Calculated properties

At the MACE-MPA-0+D3(BJ) (machine-learned potential) level, monoclinic Be₄TeS₃ in Pm shows a volume of the unit cell of 139.7 Å³ and a number of formula units Z of 1.
According to r2SCAN+D3(BJ), ZrTaS2Te2 in P3m1 has a volume of the unit cell (6 atoms) of 148.4 Å³.
At the r2SCAN+rVV10 level, CoNiAgCu in Pmm2 shows a volume of the unit cell of 50.03 Å³ and a number of formula units Z of 1.
At the PET-OMat-S (machine-learned potential) level, monoclinic Sc₂Ag₂SSe₃ in C2 shows a volume of the unit cell of 435.2 Å³ and a number of formula units Z of 2.
At the SevenNet-l3i5 (machine-learned potential) level, monoclinic Sn₄NiIr₇ in C2/m shows a volume of the unit cell of 391.3 Å³ and a number of formula units Z of 2.
At the r²SCAN level, pyrite-type NiS2 in Pa-3 shows a volume of the unit cell (12 atoms) of 175.0 Å³ and a volume per atom of 14.58 Å³.
At the PET-MAD-S 1.6 (machine-learned potential) level, CrB-type NbB shows a volume of the unit cell of 91.81 Å³ and a number of formula units Z of 4.
At the HSE06 level, trigonal Ru₂BiO₆ in P3̄1m shows a volume of the unit cell (Z = 1) of 114.2 Å³.
According to HSE06+D3, tetragonal Bi₁₅O₁₆Te₂Cl₁₅ in P4mm has a volume of the unit cell of 869.8 Å³ and a number of formula units Z of 1.
According to r²SCAN, monoclinic GaZnAg₃Mg in P2₁/m has a volume of the unit cell (Z = 2) of 204.1 Å³.
At the SevenNet-l3i5 (machine-learned potential) level, monoclinic Al₂GaB₂N₅ in Cm shows a volume of the unit cell (Z = 2) of 176.3 Å³.
At the PET-MAD-S 1.6+D3(BJ) (machine-learned potential) level, Ru4Ge3Pb in R3 shows a volume of the unit cell (hexagonal axes, Z = 3) of 367.7 Å³.
According to HSE06, rhombohedral IrBa in R3̄m has a volume of the unit cell (hexagonal axes) of 437.1 Å³ and a number of formula units Z of 6.
At the WC level, MgNi2Zn in Fm-3m shows a volume of the unit cell of 198.2 Å³, a number of formula units Z of 4 and a volume per atom of 12.38 Å³.
At the PET-MAD-S 1.6 (machine-learned potential) level, cubic YCa₃ in Pm3̄m shows a volume of the unit cell of 160.5 Å³ and a number of atoms in the cell of 4.
At the N12 level, orthorhombic Ga₃PAs₂ in Pmm2 shows a volume of the unit cell (Z = 2) of 258.9 Å³.